DFT results

- Ni<sub>4</sub>Sc<sub>3</sub>Sn<sub>2</sub> (P-3m1): DFT (r2SCAN) density of electronic states at ε<sub>F</sub> 0.65 per eV per atom
- La<sub>6</sub>PtSn<sub>2</sub> (P-62m): DFT (r2SCAN) density of electronic states at ε<sub>F</sub> 0.90 per eV per atom
- PdSnYb (Pnma): DFT (r2SCAN) density of electronic states at ε<sub>F</sub> 0.91 per eV per atom
- CuSnTi (P6<sub>3</sub>mc): DFT (r2SCAN) density of electronic states at ε<sub>F</sub> 0.39 per eV per atom
- Ag<sub>2</sub>YZn<sub>2</sub> (C2/m): DFT (r2SCAN) density of electronic states at ε<sub>F</sub> 0.34 per eV per atom
- Y5In2Si (Pbam): DFT (r2SCAN) density of electronic states at ε<sub>F</sub> 0.56 per eV per atom
- Hf3Mn2Al (P4/mmm): DFT (r2SCAN) density of electronic states at ε<sub>F</sub> 0.51 per eV per atom
- Nb<sub>2</sub>V<sub>4</sub>W<sub>5</sub> (P-1): DFT (r2SCAN) density of electronic states at ε<sub>F</sub> 0.87 per eV per atom